Computed values

tetragonal yttrium palladium bismuth phosphide Y<sub>2</sub>Pd<sub>12</sub>BiP (I4/mmm) by SevenNet-0 (machine-learned potential) → E<sub>f</sub> -0.52 eV/atom
CaZn7O12 (Im-3) by DFT (r2SCAN) → E<sub>f</sub> -1.13 eV/atom